DFT results

rubidium lithium osmium oxide RbLiOsO4 [I-4, tetragonal]; r2SCAN; theoretical E_gap 1.31 eV
ThSF2 [Pmmn]; HSE06; theoretical E_gap 4.11 eV